Simulation summary

formula & symmetry & theory & remark & result \\
\hline
MgCu2-type ZrZn$_2$ & - & DFT (PBEsol) & - & conventional cell volume 385.7 Å³; number of atoms in the cell 24 \\
NaMgAs & P-6m2, No. 187 & DFT (PBEsol) & - & cell volume 76.72 Å³; number of formula units Z 1; volume per atom 25.57 Å³ \\
lithium peroxide (LiO) & Pnma, No. 62 & DFT (r2SCAN) & - & conventional cell volume 128.4 Å³; number of atoms in the cell 16 \\
neodymium cuprate (Nd$_2$CuO$_4$) & I4/mmm, No. 139 & PET-OMat-S (machine-learned potential) & - & unit-cell volume (14 atoms) 194.6 Å³ \\
MgCoGa & I4mm & DFT-LDA & - & cell volume 82.19 Å³; number of formula units Z 2; volume per atom 13.70 Å³ \\
titanium monosulfide (TiS) & P-6m2, No. 187 & PET-OMat-S (machine-learned potential) & - & cell volume V 29.83 Å³; number of atoms in the cell 2; volume per atom 14.92 Å³ \\
potassium manganese fluoride (KMnF$_3$) & I4/mcm, No. 140 & DFT (PBEsol) & not the ground state & unit cell volume (Z = 4) 289.7 Å³ \\
Ga$_2$Al$_2$PAs$_3$ & Cm, No. 8 & PET-OMat-S (machine-learned potential) & - & unit cell volume (16 atoms) 366.9 Å³; volume per atom 22.93 Å³ \\
SrCu2Se2 & P-3m1 & PET-OMat-S+D3(BJ) (machine-learned potential) & - & cell volume V (Z = 1) 101.5 Å³ \\
Na$_2$Ni$_2$Mo$_3$O$_{12}$ & P2$_1$2$_1$2$_1$, No. 19 & r²SCAN+U & - & unit-cell volume (Z = 4) 1013 Å³; volume per atom 13.33 Å³ \\
Ca7Bi2SiO6 & Cmcm & DFT (r2SCAN) & - & volume of the conventional unit cell 1263 Å³; number of atoms in the cell 64 \\
TeMoO$_6$ & P4mm, No. 99 & DFT (PBEsol) & doubtful & volume of the unit cell (Z = 1) 109.3 Å³ \\